First-principles data

Q: What does r2SCAN give for orthorhombic FePS (Pmn21)?
A: The slope of ln(magnetic moment) vs. ln(volume) is 1.39 and the hydrostatic bulk modulus is 146 GPa.

Q: What does r2SCAN+U give for tetragonal Fe2LaSr2O7 (I4/mmm)?
A: The slope of ln(magnetic moment) vs. ln(volume) is 0.06 and the hydrostatic bulk modulus is 150 GPa.